Computed values

C2HgN2S2 (P2_1/c, #14) by GW (G0W0 from HSE06) -> calculated lowest direct band-gap energy E_dir 5.147 eV
InIr4Sb3Sr2 (P-4m2, #115) by r2SCAN -> ε″ (interband, 0.5 eV) 65, ε″ (interband, 0.75 eV) 48, ε″ (interband, 1 eV) 32, ε″ (interband, 1.25 eV) 24, ε″ (interband, 1.5 eV) 20, ε″ (interband, 2 eV) 13
CoNbRhZn (F-43m, #216) by r2SCAN -> bare Drude plasma energy 2.46 eV, energy of the lowest-lying plasmon 15.39 eV, solar absorptance at zero transmittance 45 %, visible transmittance T_vis at a film thickness of 10 nm 15 %, average imaginary part of the interband relative permittivity (800–2500 nm) 29
Ba2CuSr (Cmcm, #63) by r2SCAN+rVV10 -> E_exf per unit area 46.3 meV/Å², E_exf 286 meV atom⁻¹, monolayer density of states at the Fermi level 1.10 per eV per atom, monolayer work function 2.59 eV, single-layer thickness (outermost atoms, center to center) 4.16 angstrom
GeAs (R3m) by r2SCAN+rVV10 -> single-layer thickness (outermost atoms, center to center) 4.70 angstrom, strain ε of the layer when freed from the bulk -0.3 %, bulk layer spacing d 7.86 angstrom, shortest distance between atoms in adjacent layers 3.84 angstrom
Al6Cu5Ir (Immm, #71) by r2SCAN -> C44 119 GPa, C55 23.0 GPa, C66 116 GPa
C2N4O4Te3 (C2/c, #15) by r2SCAN+D3(BJ) -> mean atomic volume 17.5 Å^3/atom
Br6KLiPt (P312, #149) by r2SCAN+rVV10 -> conduction-band effective mass 4.20 m₀
BrIPa (C2/m, #12) by r2SCAN+rVV10 -> mean Bader charge on protactinium atoms 1.24 e, mean Bader charge on iodine atoms -0.58 e, mean Bader charge on bromine atoms -0.66 e
Co4Ni4Pt5 (I4/m, #87) by r2SCAN + spin-orbit coupling -> spin-only magnetisation 0.93 T
CoCr4NiS8 (F-43m, #216) by r2SCAN -> volume magnetization μ0M 0.34 T
HfMoO6Sr2 (P2_1/c, #14) by r2SCAN+U -> vibrational Helmholtz free energy at 50 K 57 meV atom⁻¹, vibrational Helmholtz free energy at 100 K 55 meV atom⁻¹, vibrational Helmholtz free energy at 200 K 44 meV atom⁻¹, vibrational Helmholtz free energy at 298 K 24 meV atom⁻¹, vibrational Helmholtz free energy at 600 K -74 meV atom⁻¹, vibrational Helmholtz free energy at 1000 K -261 meV atom⁻¹
Li7VN4 (P42/nmc), at 300 K by r2SCAN -> 100 × F_cubic/F_harmonic at classical thermal displacements 16, 100 × τ_4ph⁻¹/τ_total⁻¹ for heat-carrying modes 13, percentage contribution of tunneling to thermal conductivity 17
Li2N4Zr3 (P6_3mc, #186), treated as non-magnetic by r2SCAN -> ΔHf -1.51 eV atom⁻¹
TeO2 (Fdd2), at 10 GPa by PBEsol -> calculated band gap 2.99 eV; vs lab value: TeO2 (α, P41212) at ambient pressure: optical gap = 3.75 eV
ordered Mg0.5Cd0.5S (P-4m2, #115) by r2SCAN+D4 -> calculated lowest direct band-gap energy E_dir 2.510 eV
GaIn5Rh3Te (Fmm2, #42), (100) slab by r2SCAN -> surface energy per unit area 0.97 J/m^2
IrRh2Sb (I4/mmm, #139) by HSE06 -> ΔHf -0.18 eV atom⁻¹
MnFe2AlC (C2/m) by r2SCAN -> calculated band gap 0.00 eV
HfCo4Sn (F-43m) by r2SCAN -> real permittivity ε′ at 633 nm -0.29, optical dielectric constant (imaginary part, 633 nm) 35
In2N5Sc2Y (R3m, #160) by r2SCAN -> ΔHf -1.24 eV atom⁻¹
Ni2O8SrV2 (R-3, #148) by r2SCAN+U -> electric field gradient Vzz at Sr -0.57 ×10²¹ V/m², EFG asymmetry (Sr) 0.00, Sr quadrupolar coupling magnitude 4.21 MHz, highest zero-field quadrupole resonance frequency of the Sr nuclei 0.702 MHz, electric field gradient Vzz at Ni 0.30 ×10²¹ V/m², EFG asymmetry (Ni) 0.00
Ag3Ge4Sr2Zn (P-4m2, #115) by r2SCAN -> ΔHf -0.31 eV atom⁻¹
RhTi3Zn2 (P4mm, #99) by r2SCAN -> ρλ along the worst axis 138 ×10⁻¹⁶ Ω m²
La5NO2S4 (C2/m, #12), point defect Vac_{O}, 4i position, fractional coordinates 0.5, 0, 0.09 by r2SCAN with HSE06 band edges (remark: further charges may be stable) -> number of unpaired electrons in the +2 charge state 0.00, number of unpaired electrons in the +1 charge state 1, number of unpaired electrons in the 0 charge state 0.00
Ge2InO6 (P-31m, #162) by r2SCAN+rVV10 -> net magnetic moment μ 0.00 μB per atom
Al5As4InP2 (P3m1, #156) by PBEsol -> mean atomic volume 22.9 Å^3/atom
ordered Hg0.4Zn0.6S (R3m, #160), uniaxially strained by -1% along [11-20] by Stillinger-Weber (force field) -> lowest ω_opt(Γ) (< 0 if imaginary) 32.91 cm^-1
Ba4SrAu2O8 (I4/mmm), holes by HSE06 + spin-orbit coupling -> Seebeck coefficient at 300 K and a carrier concentration of 1e+18 cm⁻³ 629 μV K⁻¹, Seebeck coefficient at 300 K and a carrier concentration of 1e+19 cm⁻³ 432 μV K⁻¹, Seebeck coefficient at 300 K and a carrier concentration of 1e+20 cm⁻³ 241 μV K⁻¹, Seebeck coefficient at 300 K and a carrier concentration of 1e+21 cm⁻³ 98 μV K⁻¹
HfPbTe4Tl2 (C2/c, #15) by r2SCAN+rVV10 -> electron occupation of the 5d subshell per hafnium atom 2.7, electron occupation of the 5s subshell per tellurium atom 1.7, VBM-referenced center of mass of the occupied Te 5s partial DOS -11.49 eV, electron occupation of the 5p subshell per tellurium atom 4.4, VBM-referenced center of mass of the occupied Te 5p partial DOS -2.86 eV
Al3Au4La2Si (P-4m2, #115) by r2SCAN -> first-neighbor distance r(Au–Al) 2.56 angstrom, first-neighbor distance r(Au–Si) 2.56 angstrom, first-neighbor distance r(La–Al) 3.38 angstrom
RhRu4Sc5 (P4/mmm, #123), (101) slab, 9.3 Å thick film by HSE06 -> calculated band gap 0.00 eV